Calculated properties

α-quartz SiO2 [#152], (0001)-plane biaxial strain: +2% by non-SCC DFTB (tight binding) => energy relative to the unstrained cell 2.269 meV/atom, mean in-plane stress, positive in tension 1.416 GPa
ordered Sn0.5Ge0.25Si0.25 [#115], +2% [001] uniaxial strain by GFN1-xTB (tight binding) => energy relative to the unstrained cell 1.462 meV/atom, uniaxial stress, positive in tension 0.842 GPa
delta-HfN, (110)-plane biaxial strain: +1.2% by PET-MAD-S 1.6 (machine-learned potential) => energy relative to the unstrained cell 4.468 meV/atom, mean in-plane stress, positive in tension 5.025 GPa
Al3NP2 [#156], +1.6% biaxial strain parallel to (11-20), zero out-of-plane strain by PBEsol => energy relative to the unstrained cell 6.383 meV/atom, mean in-plane stress, positive in tension 3.746 GPa
zinc-blende ZnSe [F-43m], +2.4% biaxial strain in the (001) plane, other dimensions held by PBE => energy relative to the unstrained cell 9.067 meV/atom
Al2BAs3 [#119], (110)-plane biaxial strain: -1.5% by PBEsol => energy relative to the unstrained cell 4.161 meV/atom, mean in-plane stress, positive in tension -2.242 GPa
zinc-blende GaSb [F-43m], +2% biaxial strain in the (001) plane, other dimensions held by r2SCAN => energy relative to the unstrained cell 8.928 meV/atom, mean in-plane stress, positive in tension 2.235 GPa
Cd3ZnS4 [P-43m], -0.5% biaxial strain in the (001) plane by PET-OMat-S (machine-learned potential) => energy relative to the unstrained cell 0.224 meV/atom, mean in-plane stress, positive in tension -0.296 GPa
CsRbPb2Sn2O7 [P3], +3% uniaxial strain along [1-100] by PET-MAD-S 1.6 (machine-learned potential) => energy relative to the unstrained cell 3.019 meV/atom, uniaxial stress, positive in tension 1.676 GPa
Tl2TaNbO6 [P4/mmm], +3% uniaxial strain along [110], other dimensions held by r2SCAN (remark: doubtful: it includes the strain energy of another functional's geometry) => energy relative to the unstrained cell 1.008 meV/atom
BN [P-6m2], -1.5% biaxial strain in the (0001) plane by GFN1-xTB (tight binding) => energy relative to the unstrained cell 14.61 meV/atom, mean in-plane stress, positive in tension -17.47 GPa
ordered CuIn0.25Ga0.75O2 [#164], shear strain of +1.5% between the [11-20] and [0001] directions by PBEsol => energy relative to the unstrained cell 0.243 meV/atom, shear stress 0.401 GPa
zinc blende AlP [#216], (110)-plane biaxial strain: +2.4% by PBE+D3(BJ) => energy relative to the unstrained cell 12.89 meV/atom, mean in-plane stress, positive in tension 4.175 GPa
ordered BaZr0.5Ti0.5O3 [#225], (110)-plane biaxial strain: -1.6% by PBE => energy relative to the unstrained cell 7.578 meV/atom, mean in-plane stress, positive in tension -5.517 GPa
ZnTe [F-43m], +1% biaxial strain in the (111) plane, other dimensions held by CHGNet 0.3.0 (machine-learned potential) => energy relative to the unstrained cell 2.118 meV/atom, mean in-plane stress, positive in tension 0.987 GPa
InGaP2 [P3m1], +1.5% biaxial strain in the (0001) plane by vdW-DF => energy relative to the unstrained cell 4.490 meV/atom, mean in-plane stress, positive in tension 1.829 GPa
gray tin (Sn), (110)-plane biaxial strain: +1.6% by GFN1-xTB (tight binding) => energy relative to the unstrained cell 5.554 meV/atom, mean in-plane stress, positive in tension 1.522 GPa
FeHfSe [#216], -1.2% [111] uniaxial strain by rSCAN (remark: doubtful: it includes the strain energy of another functional's geometry) => energy relative to the unstrained cell 2.878 meV/atom
rock salt NaCl [#225], (001)-plane biaxial strain: -0.75% by LDA => energy relative to the unstrained cell 0.560 meV/atom, mean in-plane stress, positive in tension -0.608 GPa
In5Cl9 [#167], (0001)-plane biaxial strain: +1.2% by PBEsol => energy relative to the unstrained cell 0.583 meV/atom, mean in-plane stress, positive in tension 0.388 GPa
AlBPSb [#156], +0.8% [0001] uniaxial strain by r2SCAN => energy relative to the unstrained cell 0.857 meV/atom, uniaxial stress, positive in tension 1.773 GPa
cubic perovskite CsCdF3 [Pm-3m], +2% biaxial strain in the (001) plane, other dimensions held by rSCAN => energy relative to the unstrained cell 4.960 meV/atom, mean in-plane stress, positive in tension 2.807 GPa
BeTe [F-43m], +3.6% biaxial strain in the (110) plane, other dimensions held by PBE+D4 => energy relative to the unstrained cell 25.36 meV/atom, mean in-plane stress, positive in tension 4.803 GPa
2H-Si0.5Ge0.5, (0001)-plane biaxial strain: +3.6% by LDA => energy relative to the unstrained cell 33.26 meV/atom, mean in-plane stress, positive in tension 6.651 GPa